Calculations on Y3RuI3 (P2_1/m) with r2SCAN+rVV10 yield a unit cell volume of 441.4 Å³ and a number of formula units Z of 2.
Calculations on SrPd2Al3 (P6/mmm) with PET-MAD-S 1.6 (machine-learned potential) yield a unit cell volume of 112.9 Å³ and a number of atoms in the cell of 6.
Calculations on Sr2Bi2ZnTi3O12 (Cmm2) with r²SCAN yield a unit cell volume (40 atoms) of 534.8 Å³.
With GGA-PBEsol, we obtain for L12 MnPd3 (Pm-3m) a unit cell volume of 57.18 Å³, a number of atoms in the cell of 4 and a volume per atom of 14.29 Å³.
With r²SCAN, we obtain for Sc2Pt4Al3 (Cmce) a unit cell volume (36 atoms) of 595.1 Å³.
With MACE-MPA-0 (machine-learned potential), we obtain for Hf4Pt4Zn3Hg (P-1) a unit cell volume (12 atoms) of 212.3 Å³ and a volume per atom of 17.69 Å³.
With r²SCAN, we obtain for BaU2B2O10 (C2/m) a unit cell volume (Z = 4) of 982.8 Å³ and a volume per atom of 16.38 Å³.
Calculations on Li3N (Cmcm) with r²SCAN yield a unit cell volume (16 atoms) of 135.1 Å³.
With r²SCAN, we obtain for GaInN2 (Pmn2_1) a unit cell volume of 107.2 Å³, a number of formula units Z of 2 and a volume per atom of 13.40 Å³.
With MACE-MPA-0 (machine-learned potential), we obtain for PuPb (Cmmm) a unit cell volume of 111.6 Å³ and a number of formula units Z of 2.
Calculations on TaTiSi (P-62m) with PET-OMat-S (machine-learned potential) yield a unit cell volume (9 atoms) of 142.3 Å³.
With GGA-PBEsol, we obtain for LiAgAl2Te3Se (Cm) a unit cell volume of 443.4 Å³ and a number of formula units Z of 2.
With r2SCAN+rVV10, we obtain for MgZnTe2 (Pmn21) a unit cell volume (8 atoms) of 245.4 Å³.
Calculations on Sc3YO6 (R-3) with r²SCAN yield a unit cell volume (hexagonal axes, 60 atoms) of 764.5 Å³.
With r2SCAN+rVV10, we obtain for WNi3P4 (P2_1/c) a unit cell volume of 821.8 Å³ and a number of atoms in the cell of 64.
Calculations on Zr2In (C2/m) with r2SCAN+rVV10 yield a unit cell volume of 269.6 Å³ and a number of formula units Z of 4.